orthorhombic LaRh5Ge2 (Immm) | r²SCAN | formation energy -0.63 eV/atom
trigonal Y3GeS2 (P-3m1) | r²SCAN | formation energy -1.88 eV/atom
tetragonal GdCo2Ge2 (I4/mmm) | r²SCAN | formation energy -0.53 eV/atom
CeZn2Ga2 (I4/mmm) | r²SCAN | formation energy -0.51 eV/atom
triclinic C24H32CuN4O6 (P-1) | r2SCAN+rVV10 | formation energy -0.29 eV/atom
A-type Ce2O3 | r2SCAN+U | formation energy -3.77 eV/atom [expt.: formation enthalpy -1804 kJ/mol]
C16H16NOP (P21) | r2SCAN+rVV10 | formation energy -0.06 eV/atom
Ti2WAl9 (Fmmm) | BEEF-vdW | formation energy -0.35 eV/atom
tetragonal Ca4ZnAl (P4/mmm) | r²SCAN | formation energy -0.16 eV/atom
rhombohedral Rh2ZnTe (R-3m) | r²SCAN | formation energy -0.32 eV/atom
tetragonal VMo7 (P4/mmm) | r²SCAN | formation energy -0.06 eV/atom
orthorhombic CaCu10Ag (Pmmm) | r²SCAN | formation energy 0.01 eV/atom